crystal; space group; system; functional; result
hexagonal LiN3·H2O; P6_3/mcm; mobile electrons; HSE06 + SOC; "600 K Seebeck coefficient when doped to 1e+18 carriers per cubic centimeter -643 μV K⁻¹; 600 K Seebeck coefficient when doped to 1e+19 carriers per cubic centimeter -446 μV K⁻¹; 600 K Seebeck coefficient when doped to 1e+20 carriers per cubic centimeter -253 μV K⁻¹; 600 K Seebeck coefficient when doped to 1e+21 carriers per cubic centimeter -86 μV K⁻¹"
BiCu2AlS4; I-42m; -; r2SCAN + SOC; bandgap (r2SCAN, SOC included) 0.35 eV
rhombohedral Pb2Ge2STe3; R3m; -; TASK; CBM effective mass 0.25 m₀
tetragonal TiZrSn2As2; P4mm; -; r²SCAN; average DOS within approximately ±0.2 eV of the Fermi level 0.454 states/eV per atom
orthorhombic K2CaTiO4; Pmn2_1; -; r²SCAN; "Ti–O nearest-neighbor distance 1.80 angstrom; Ca–O nearest-neighbor distance 2.19 angstrom; K–O nearest-neighbor distance 2.55 angstrom"
Cd2Zn2TeSe3; C2; -; r2SCAN+rVV10; total magnetic moment per atom 0.00 μ_B/atom
monoclinic Ho4TiO4Se4; C2/m; -; r²SCAN; "electron effective mass m_e* along the b direction 0.21 m₀; effective electron mass at 9° to the a* axis 1.9 m₀; electron effective mass at 9° from the c axis 14 m₀"
monoclinic Ca3Rh2Ga4; C2/m; -; r²SCAN; "interband ε_2 at 0.5 eV 82; interband ε_2 at 0.75 eV 50; interband ε_2 at 1 eV 31; interband ε_2 at 1.25 eV 21; interband ε_2 at 1.5 eV 14; interband ε_2 at 2 eV 13"
rhombohedral MnHfH6; R-3m; -; r2SCAN+rVV10; formation enthalpy -0.05 eV atom⁻¹
orthorhombic ZrTi2GeO8; Cmm2; -; HSE06; atomic volume 10.7 A^3/atom
tetragonal Pt4Sn; P4/m; -; r²SCAN; bulk modulus K 231 GPa
trigonal Sr3P6O6N8; P-3; -; GW (G0W0@r2SCAN); calculated E_gap 6.90 eV